Task: estimate the r2SCAN with HSE06 band edges result for Li on Zn's site in Sr2ZnSi2O7 (space group P-421m) (remark: further charges may be stable).
Answer: number of unpaired electrons per defect of charge 0 1 and number of unpaired electrons per defect of charge -1 0.00